P21/c La2SiO5(10-1) on Fm-3m KF(100) was studied in r2SCAN+rVV10 with HSE06 band edges, where its valence band discontinuity ΔE$_v$ (positive if higher in the film) equals 2.76 eV and its conduction band discontinuity ΔE$_c$ (positive if higher in the film) equals 0.605 eV.